First-principles data

| compound | space group | system | experiment | functional | remark | result |
|---|---|---|---|---|---|---|
| hexagonal Sc3CoSn | P63/mmc, no. 194 | 119Sn Mössbauer spectrum | - | DFT-r2SCAN | - | isomer shift against CaSnO3 or SnO2 (Sn) 1.72 mm/s; quadrupole splitting (Sn) 0.64 mm/s; field gradient's asymmetry (Sn) 0.00 |
| orthorhombic Ba2Sn | Pnma, no. 62 | - | - | r²SCAN + SOC | The undoped crystal's own electrons and holes change the coefficient by 10 μV/K or more up to 10¹⁹ per cm³ at 600 K and up to 10²⁰ at 900 K, and the second set's often at heavier doping and lower temperature too. Those values, of which some even have their sign reversed, hang on the gap, and on giving electrons and holes the same relaxation time. r2SCAN usually makes a gap too narrow. HSE06 gives these bands a gap of 0.38 eV | undoped Seebeck coefficient (300 K) -27 μV/K; undoped Seebeck coefficient (600 K) -39 μV/K; undoped Seebeck coefficient (900 K) -75 μV/K |
| tetragonal SrIrPdGa2 | I-4m2, no. 119 | - | - | DFT-r2SCAN | - | states at Fermi level with spin-orbit coupling 0.44 per eV per atom |
| Ti7NbN8 | Fm-3m | (100) surface, ending in Ti3NbN4 over Ti4N4 | - | DFT-r2SCAN | - | work function 2.8 eV |
| sulvanite Cu3NbS4 | - | interstitial S (S_i) | - | r²SCAN with HSE06 band edges | - | unpaired electrons (charge +1) 1; unpaired electrons (charge 0) 0.00 |
| Sr2Au3Ga5 | Ibam | - | - | DFT-r2SCAN | - | calculated band gap with spin-orbit coupling 0.00 eV |
| Pd13Al2 | P-1 | - | - | DFT-r2SCAN | - | plasma frequency 3.72 eV; rms Fermi velocity 2.57 ×10⁵ m/s; resistivity times mean free path 11.7 ×10⁻¹⁶ Ω m²; lowest plasma frequency 3.30 eV; highest plasma frequency 4.17 eV; resistivity times mean free path along best axis 9.62 ×10⁻¹⁶ Ω m² |
| TiO2 | I41/a | on the lattice of NbO2 | unstrained TiO2 (anatase, I41/amd): electron mass = 1 m_e (single crystal) | DFT-PBEsol | - | mean electron effective mass 1.23 electron masses |
| monoclinic LiTlPaTe3 | P21/m, no. 11 | - | - | r²SCAN+rVV10 | - | largest spin moment within a sphere 1.05 μB |
| zircon-type TbAsO4 | - | for T = 600 K | - | DFT-r2SCAN | - | lattice thermal conductivity within one 100 nm grain (a) 3.8 W/(m K); lattice thermal conductivity within one 100 nm grain (b) 3.8 W/(m K); lattice thermal conductivity within one 100 nm grain (c) 4.7 W/(m K) |
| triclinic C16H22ORu | P-1, no. 2 | - | - | DFT-HSE06 | - | calculated least direct gap 4.51 eV; calculated band gap with spin-orbit coupling 4.50 eV |
| triclinic Na2Cu3Ge4O12 | P-1, no. 2 | - | - | DFT-r2SCAN | - | bulk modulus 64 GPa |
| wurtzite GaP | P63mc | at 600 K | - | DFT-r2SCAN | - | lattice thermal conductivity 44 W/(m K); isotopically pure lattice thermal conductivity 45 W/(m K); lattice thermal conductivity in 100 nm grains 14 W/(m K); lattice thermal diffusivity 22 mm²/s; isochoric heat capacity 1.97 MJ/(m³ K); heat capacity weighted anharmonic linewidth percent of frequency 1.3 |
| trigonal Zr6SnPb | P-3m1, no. 164 | 2/2 superlattice | - | DFT-r2SCAN | - | formation energy -0.3 eV per atom |
| HfZr3In2C2 | P3m1 | - | - | DFT-r2SCAN | - | shear modulus 92.2 GPa; Young's modulus 223 GPa; Poisson ratio 0.21; density 8.05 g/cm³; hydrostatic bulk modulus 129 GPa; universal anisotropy index 0.06 |
| beta-GaN | - | - | band gap = 3.3 eV (cubic) | RS-DDH | - | calculated smallest direct gap 3.059 eV |
| rhombohedral DyOF | - | - | - | DFT-r2SCAN | - | electronic permittivity 3.26; ionic permittivity 8.99; refractive index 1.81; birefringence 0.060; reflectance below the gap 0.083; electronic polarisability 4.01 Å³ per formula unit |
| trigonal Ba3Hf2TiO9 | P-3m1, no. 164 | - | - | DFT-r2SCAN | - | quadrupole coupling size (Ti) 1.22 MHz; highest NQR line (Ti) 0.261 MHz |
| orthorhombic MoPt2 | Immm, no. 71 | - | - | DFT (LDA) | - | density of states within about 0.2 eV of the Fermi level 0.613 states/eV per atom; mean Fermi velocity 5.344 10⁵ m/s |
| MnTa2Se6 | C2/m | - | - | r²SCAN+rVV10 | - | quadrupole coupling size (Ta) 910 MHz; highest NQR line (Ta) 176 MHz |
| cubic V4SiTe4S4 | F-43m, no. 216 | - | - | DFT-r2SCAN | - | formation energy -0.8 eV per atom |
| trigonal Ba2Cd2O2TeSe | P3m1, no. 156 | - | - | DFT-HSE06 | - | calculated least direct gap 1.77 eV; calculated band gap with spin-orbit coupling 1.47 eV; calculated least direct gap with spin-orbit coupling 1.47 eV |
| (10-10)-oriented hexagonal Nb2PtAl3 surface | P63/mmc, no. 194 | 4.5 Å thick film | - | DFT-PBEsol | - | surface energy 2.2 J/m² |
| monoclinic TaNbSe3 | P21/m, no. 11 | - | - | DFT-r2SCAN | - | bulk modulus 68 GPa |